{"compound": "rock-salt InN", "space_group": "Fm-3m, no. 225", "method": "LAK", "cell volume (Z = 4) [Å³]": 104.2}